At the HISS level, MoZn2Al (P4/mmm, tetragonal) (+4.5% [100]/[001] shear strain) shows a minimum optical phonon frequency ω_min at the Γ point (imaginary modes negative) of 173.2 1/cm.

According to SevenNet-0 (machine-learned potential), La2Y2Ge2O (I4/mmm) has a minimum optical phonon frequency ω_min at the Γ point (imaginary modes negative) of -65.90 1/cm.